crystal & space group & system & theory & remark & N(E) within ~0.2 eV of E$_F$ [states/eV per atom] \\
\hline
WRh2 & I41/amd & (101) surface, 7.6 Å film & rev-vdW-DF2 & - & 0.899 \\
Mo₂ReS₄Se₂ & Cm, no. 8 & under biaxial strain of +1.5% in the (001) plane & LDA & doubtful: the average over energy may be far from the value at the Fermi level itself, and can even change the other way & 0.584 \\
Zr$_2$CdN & Cmcm & with the lattice vectors of Zr$_2$ZnN & N12 & - & 0.494 \\
Zr$_4$GaSi & I422 & 3 GPa & r2SCAN & - & 0.683 \\